| crystal | symmetry | functional | result | measured |
|---|---|---|---|---|
| CeRuB4 | Cmmm | r2SCAN | density 7.49 g/cm³; energy above competing phases -4 meV/atom; cohesive energy 6.47 eV/atom; states at Fermi level 0.44 per eV per atom | - |
| LiOH | P4/nmm | r2SCAN | density 1.51 g/cm³; cohesive energy 3.89 eV/atom | density = 1430 kg/m³, cohesive energy = 263.68 kcal/mol (single crystal, 0 K) |
| PbCdPt | Pnma, No. 62 | r2SCAN | density 12.80 g/cm³; energy above competing phases 75 meV/atom; cohesive energy 3.42 eV/atom; states at Fermi level 0.29 per eV per atom | - |
| GaLaGe | I4_1md, No. 109 | r2SCAN | density 6.65 g/cm³; energy above competing phases 10 meV/atom; cohesive energy 4.40 eV/atom; states at Fermi level 0.31 per eV per atom | - |
| Ba-122 (BaFe2As2) | I4/mmm, No. 139 | r2SCAN | density 6.15 g/cm³; energy above competing phases -90 meV/atom; cohesive energy 4.11 eV/atom; states at Fermi level 0.09 per eV per atom | - |
| ReLaSi2 | Cmcm, No. 63 | PBEsol | density 8.34 g/cm³; states at Fermi level 0.50 per eV per atom | - |
| CuMgGe | P4/nmm, No. 129 | PBE | density 5.27 g/cm³; energy above competing phases 1 meV/atom; cohesive energy 3.10 eV/atom; states at Fermi level 0.30 per eV per atom | - |
| GaPdHf | Pnma, No. 62 | r2SCAN | density 11.48 g/cm³; energy above competing phases 53 meV/atom; cohesive energy 5.13 eV/atom; states at Fermi level 0.67 per eV per atom | - |
| Sn2InRbTe6 | P1, No. 1 | r2SCAN+rVV10 | density 5.15 g/cm³; energy above competing phases 28 meV/atom; cohesive energy 2.99 eV/atom | - |
| GaGdH | Cmcm, No. 63 | r2SCAN | density 7.73 g/cm³; energy above competing phases 33 meV/atom; cohesive energy 3.77 eV/atom; states at Fermi level 0.34 per eV per atom | - |
| Sn2Pt2K | P4/nmm, No. 129 | r2SCAN+rVV10 | density 9.54 g/cm³; energy above competing phases 24 meV/atom; cohesive energy 4.53 eV/atom; states at Fermi level 0.40 per eV per atom | - |
| CrBaO2 | Cmcm, No. 63 | r2SCAN+U | density 5.48 g/cm³ | - |